Computed values

formula	space group	method	result
monoclinic RbCeRhS3	P21/m	r2SCAN+rVV10	energy above hull 145 meV/atom; cohesive energy 4.84 eV/atom; states at Fermi level 0.47 per eV per atom; unenhanced Sommerfeld coefficient 6.60 mJ/(mol K²); density 4.43 g/cm³
amorphous Sb32Se68	-	r2SCAN+rVV10	vibrational entropy at 300 K 5.42 k_B per atom; zero-point energy 22.0 meV/atom
BaCoRhP2	I-4m2	PBEsol+DMFT	electronic heat capacity coefficient γ 15.860 mJ/(mol K²)
monoclinic Ba2GeSe2S2	P21/m	r2SCAN+rVV10	isochoric heat capacity (50 K) 72.1 J/(mol K); isochoric heat capacity (100 K) 119.7 J/(mol K); isochoric heat capacity (200 K) 153.3 J/(mol K); isochoric heat capacity (298 K) 163.8 J/(mol K); isochoric heat capacity (600 K) 171.5 J/(mol K); isochoric heat capacity (1000 K) 173.6 J/(mol K)
orthorhombic La3Ag9Au2	Immm	r²SCAN	energy above hull 54 meV/atom; cohesive energy 3.48 eV/atom; states at Fermi level 0.50 per eV per atom; unenhanced Sommerfeld coefficient 16.7 mJ/(mol K²); density 9.58 g/cm³; formation energy with spin-orbit coupling -0.306 eV/atom
cubic Sr3Co4Si4	I-43m	r²SCAN	energy above hull 84 meV/atom; cohesive energy 4.26 eV/atom; states at Fermi level 0.55 per eV per atom; unenhanced Sommerfeld coefficient 14.2 mJ/(mol K²); density 5.15 g/cm³
monoclinic PbCuP2O7	P21/c	r²SCAN	isochoric heat capacity (50 K) 42 J/(mol K); isochoric heat capacity (100 K) 87 J/(mol K); isochoric heat capacity (200 K) 147 J/(mol K); isochoric heat capacity (298 K) 185 J/(mol K); isochoric heat capacity (600 K) 239 J/(mol K); isochoric heat capacity (1000 K) 260 J/(mol K)
tetragonal Ni5GeSe2	I4/mmm	r2SCAN+rVV10	energy above hull 0.0 meV/atom; cohesive energy 4.58 eV/atom; states at Fermi level 0.43 per eV per atom; unenhanced Sommerfeld coefficient 8.16 mJ/(mol K²); density 7.60 g/cm³
monoclinic Sc2HfZn8	C2/m	r²SCAN	energy above hull 81 meV/atom; cohesive energy 2.64 eV/atom; states at Fermi level 0.43 per eV per atom; unenhanced Sommerfeld coefficient 11.1 mJ/(mol K²); density 7.40 g/cm³; formation energy with spin-orbit coupling -0.258 eV/atom
tetragonal TmFe2Si2	I4/mmm	r²SCAN	energy above hull 0.0 meV/atom; states at Fermi level 0.29 per eV per atom; unenhanced Sommerfeld coefficient 3.35 mJ/(mol K²); density 7.37 g/cm³; net moment without 4f moments 4.97 μB per formula unit
tetragonal Hf2ZrIr	P4/mmm	r²SCAN	energy above hull 105 meV/atom; cohesive energy 6.90 eV/atom; states at Fermi level 0.80 per eV per atom; unenhanced Sommerfeld coefficient 7.60 mJ/(mol K²); density 13.39 g/cm³; formation energy with spin-orbit coupling -0.513 eV/atom
orthorhombic Y2Ni2Pt	Immm	r²SCAN	energy above hull 83 meV/atom; cohesive energy 5.33 eV/atom; states at Fermi level 0.93 per eV per atom; unenhanced Sommerfeld coefficient 11.00 mJ/(mol K²); density 8.98 g/cm³; formation energy with spin-orbit coupling -0.679 eV/atom
rhombohedral Ti3Pd2In2	R-3m	r²SCAN	energy above hull 16 meV/atom; cohesive energy 4.31 eV/atom; states at Fermi level 0.41 per eV per atom; unenhanced Sommerfeld coefficient 6.86 mJ/(mol K²); density 7.94 g/cm³
chalcopyrite magnesium silicon arsenide (MgSiAs2)	-	r2SCAN, quasi-harmonic to first order, at constant pressure, with the electrons' part, if any	heat capacity at constant pressure at 300 K by r2SCAN 88.8 J/(mol K)
monoclinic GeSi2O6	C2	r2SCAN, quasi-harmonic to first order, at constant pressure, with the electrons' part, if any	heat capacity at constant pressure at 300 K by r2SCAN 141.3 J/(mol K)
La6As2PTe3	C2/m	r2SCAN+rVV10	energy above hull 0.0 meV/atom; cohesive energy 5.45 eV/atom; states at Fermi level 0.43 per eV per atom; unenhanced Sommerfeld coefficient 12.1 mJ/(mol K²); density 6.20 g/cm³; formation energy with spin-orbit coupling -1.907 eV/atom